First-principles data

crystal; space group; functional; result
Hf6YLa7; Amm2; DFT-r2SCAN; "volume of the unit cell 830.8 Å³; number of formula units Z 2"
SbSeI; Pnma; DFT-HSE06; "conventional cell volume 407.5 Å³; number of atoms in the cell 12"